| Compound | Symmetry | Method | Remark | Formation enthalpy [eV/atom] |
|---|---|---|---|---|
| CeCuSn | P6<sub>3</sub>mc | r2SCAN meta-GGA | - | -0.6 |
| BaGe<sub>3</sub> | P6<sub>3</sub>/mmc | PBEsol+D3(BJ) | doubtful: it includes the strain energy of another functional's geometry | -0.5 |
| Bi2MnTe4 | R-3m | r2SCAN meta-GGA | - | -0.3 |
| BaHg2Sb2 | I4/mmm | DFT (PBEsol) | - | -0.4 |
| FeAl3O6 | Pc | r2SCAN meta-GGA | - | -2.9 |
| LuMn<sub>4</sub>Al<sub>8</sub> | I4/mmm | r2SCAN meta-GGA | - | -0.4 |
| K<sub>2</sub>CdP<sub>2</sub>O<sub>7</sub> | C2/c | r2SCAN meta-GGA | - | -2.3 |
| NaGeP | P6<sub>3</sub>mc | r2SCAN+rVV10 | - | -0.4 |